Calculated properties

formula & symmetry & method & result \\
\hline
Al$_2$GaPd$_8$ & Immm & r2SCAN & V$_{zz}$ at the Ga nucleus 1.89 ×10²¹ V/m²; asymmetry parameter of the electric field gradient at Ga 0.26; magnitude of the Ga quadrupole coupling constant 7.82 MHz; highest Ga NQR frequency 3.95 MHz; V$_{zz}$ at the Al nucleus 0.36 ×10²¹ V/m²; asymmetry parameter of the electric field gradient at Al 0.09 \\
PtKCl$_6$ & C2/c & r2SCAN+rVV10 & V$_{zz}$ at the K nucleus -0.42 ×10²¹ V/m²; asymmetry parameter of the electric field gradient at K 0.44; magnitude of the K quadrupole coupling constant 0.612 MHz; highest K NQR frequency 0.316 MHz \\
ZnCaOS & P6$_3$mc & r2SCAN & V$_{zz}$ at the Ca nucleus 4.94 ×10²¹ V/m²; asymmetry parameter of the electric field gradient at Ca 0.00; magnitude of the Ca quadrupole coupling constant 4.87 MHz; highest Ca NQR frequency 1.04 MHz; V$_{zz}$ at the Zn nucleus -6.11 ×10²¹ V/m²; asymmetry parameter of the electric field gradient at Zn 0.00 \\
YLaTe$_3$ & Pnma & r2SCAN+rVV10 & V$_{zz}$ at the La nucleus -6.35 ×10²¹ V/m²; asymmetry parameter of the electric field gradient at La 0.17; magnitude of the La quadrupole coupling constant 31.7 MHz; highest La NQR frequency 6.76 MHz; V$_{zz}$ at the Y nucleus -2.65 ×10²¹ V/m²; asymmetry parameter of the electric field gradient at Y 0.13 \\
CuPt$_2$NiSc$_2$ & Ibam & r2SCAN & V$_{zz}$ at the Sc nucleus 0.45 ×10²¹ V/m²; asymmetry parameter of the electric field gradient at Sc 0.21; magnitude of the Sc quadrupole coupling constant 2.42 MHz; highest Sc NQR frequency 0.516 MHz; V$_{zz}$ at the Ni nucleus -0.76 ×10²¹ V/m²; asymmetry parameter of the electric field gradient at Ni 0.59 \\
NaFeSe$_2$O$_8$ & C2/m & r2SCAN+U & V$_{zz}$ at the Se nucleus -6.34 ×10²¹ V/m²; asymmetry parameter of the electric field gradient at Se 0.30 \\
ordered YIn$_{0.8}$Ga$_{0.2}$ & P4/mmm & r2SCAN & V$_{zz}$ at the Ga nucleus 0.68 ×10²¹ V/m²; asymmetry parameter of the electric field gradient at Ga 0.00; magnitude of the Ga quadrupole coupling constant 2.81 MHz; highest Ga NQR frequency 1.40 MHz \\
InTlNa$_2$S$_4$ & P2/m & r2SCAN & V$_{zz}$ at the Tl nucleus 2.89 ×10²¹ V/m²; asymmetry parameter of the electric field gradient at Tl 0.12; V$_{zz}$ at the In nucleus 1.12 ×10²¹ V/m²; asymmetry parameter of the electric field gradient at In 0.01; magnitude of the In quadrupole coupling constant 20.9 MHz; highest In NQR frequency 3.49 MHz \\
Ta$_2$MnO$_6$ & Pbcn & r2SCAN+U & V$_{zz}$ at the Mn nucleus 1.35 ×10²¹ V/m²; asymmetry parameter of the electric field gradient at Mn 0.83; magnitude of the Mn quadrupole coupling constant 10.8 MHz; highest Mn NQR frequency 2.93 MHz; V$_{zz}$ at the Ta nucleus 14.1 ×10²¹ V/m²; asymmetry parameter of the electric field gradient at Ta 0.44 \\
Ga$_4$In$_4$Mg & I4/mmm & r2SCAN & V$_{zz}$ at the Mg nucleus -0.07 ×10²¹ V/m²; asymmetry parameter of the electric field gradient at Mg 0.00; magnitude of the Mg quadrupole coupling constant 0.316 MHz; highest Mg NQR frequency 0.095 MHz; V$_{zz}$ at the In nucleus 2.65 ×10²¹ V/m²; asymmetry parameter of the electric field gradient at In 0.79 \\
PaBa$_3$O$_6$ & R$\bar{3}$ & r2SCAN & V$_{zz}$ at the Ba nucleus -5.54 ×10²¹ V/m²; asymmetry parameter of the electric field gradient at Ba 0.49; magnitude of the Ba quadrupole coupling constant 31.6 MHz; highest Ba NQR frequency 16.4 MHz \\
NaAs4O6Br & Pnma & r2SCAN+rVV10 & V$_{zz}$ at the Na nucleus 0.135 ×10²¹ V/m²; asymmetry parameter of the electric field gradient at Na 0.12; magnitude of the Na quadrupole coupling constant 0.340 MHz; highest Na NQR frequency 0.171 MHz; V$_{zz}$ at the Br nucleus -4.88 ×10²¹ V/m²; asymmetry parameter of the electric field gradient at Br 0.06 \\
Ag2InSbS4 & Pmn21 & r2SCAN+rVV10 & V$_{zz}$ at the Ag nucleus -4.45 ×10²¹ V/m²; asymmetry parameter of the electric field gradient at Ag 0.86; V$_{zz}$ at the In nucleus -8.36 ×10²¹ V/m²; asymmetry parameter of the electric field gradient at In 0.30; magnitude of the In quadrupole coupling constant 156 MHz; highest In NQR frequency 25.8 MHz \\
NbSc$_3$ & I4/mmm & r2SCAN & V$_{zz}$ at the Nb nucleus -3.79 ×10²¹ V/m²; asymmetry parameter of the electric field gradient at Nb 0.00; magnitude of the Nb quadrupole coupling constant 29.4 MHz; highest Nb NQR frequency 4.89 MHz \\
FeMn$_2$BaSi$_2$O$_9$ & C2 & r2SCAN+U & V$_{zz}$ at the Ba nucleus -9.30 ×10²¹ V/m²; asymmetry parameter of the electric field gradient at Ba 0.32; magnitude of the Ba quadrupole coupling constant 53.1 MHz; highest Ba NQR frequency 27.0 MHz; V$_{zz}$ at the Fe nucleus -1.40 ×10²¹ V/m²; asymmetry parameter of the electric field gradient at Fe 0.43 \\
W$_2$Rb$_3$Cl$_9$ & P6$_3$/mmc & r2SCAN+U+rVV10 & V$_{zz}$ at the W nucleus -1.51 ×10²¹ V/m²; asymmetry parameter of the electric field gradient at W 0.04 \\